r2SCAN meta-GGA run on BiN2Th2 (space group I4/mmm), (103) facet (remark: on (103), next to N and Th) finished: r2SCAN activation energy for H2 dissociation from the gas phase = 0.365 eV, energy of the H2 dissociation transition state with the r2SCAN functional = 0.36 eV, DFT-r2SCAN energy of side-by-side H2 dissociation products = 0.03 eV